Simulation summary

Cu6NiGe (No. 187) | GGA-PBEsol | unit cell volume (Z = 1): 92.87 Å³
Li2Sn2BrCl5 (P1) | r²SCAN | cell volume: 263.4 Å³ | number of formula units Z: 1
AlGa2N3 (No. 156) | r²SCAN | cell volume (Z = 2): 133.0 Å³ | volume per atom: 11.09 Å³
Zn3Ga4Ba (No. 123) | PET-OMat-S (machine-learned potential) | volume of the conventional unit cell: 170.8 Å³ | number of atoms in the cell: 8
matlockite-type BaFBr (P4/nmm) | PBE+D3(BJ) | cell volume: 155.8 Å³ | number of formula units Z: 2
Ga2Sb2Se3Te3 (No. 10) | vdW-DF3-opt1 | volume of the unit cell: 267.3 Å³ | number of atoms in the cell: 10
TaW5 (No. 123) | GGA-PBEsol | cell volume (Z = 1): 95.92 Å³ | volume per atom: 15.99 Å³
ZnGa2S4 (P-42m) | GGA-PBE | volume of the conventional unit cell: 150.9 Å³ | number of atoms in the cell: 7
PtHfS2Se2 (No. 164) | optB88-vdW | unit cell volume (Z = 1): 136.9 Å³ | volume per atom: 22.81 Å³
SnNb2O6 (C2/c) | HISS+SOC | unit-cell volume (Z = 4): 459.8 Å³ | volume per atom: 12.77 Å³
AlInTiSc (No. 139) | GGA-PBEsol | conventional cell volume: 298.6 Å³ | number of formula units Z: 4 | volume per atom: 18.66 Å³
RuSb (No. 62) | GGA-PBEsol | cell volume (Z = 4): 145.1 Å³
Fe4ScGd (No. 216) | GGA-PBEsol | cell volume: 341.0 Å³ | number of formula units Z: 4
Sn2Hg3Ag4Se9 (No. 1) | r²SCAN | unit-cell volume (18 atoms): 502.7 Å³
HgMgTe2 (No. 31) | AM05 | conventional cell volume: 272.1 Å³ | number of formula units Z: 2
ZrGe5N8 (No. 82) | PET-MAD-S 1.6 (machine-learned potential) | cell volume (Z = 2): 335.9 Å³